Formula & Space group & Theory & Result \\
\hline
Ag2ZrF6 & P21/c & r2SCAN meta-GGA & energy above the ground-state hull 80 meV/atom; energy of cohesion 4.57 eV per atom; ρ 4.59 g/cm3 \\
KSrCuBr4 & P21/m & r2SCAN+rVV10 & energy above the ground-state hull 29 meV/atom; energy of cohesion 3.54 eV per atom; ρ 4.08 g/cm3 \\
WMo3Se4S4 & P3m1 & r2SCAN+rVV10 & energy above the ground-state hull 14 meV/atom; energy of cohesion 4.97 eV per atom; ρ 6.56 g/cm3; SOC-corrected formation energy -0.833 eV per atom \\
rubidium copper gold fluoride Rb$_2$CuAuF$_6$ & No. 139 & r2SCAN meta-GGA & energy above the ground-state hull 54 meV/atom; energy of cohesion 3.52 eV per atom; ρ 5.61 g/cm3; SOC-corrected formation energy -2.116 eV per atom \\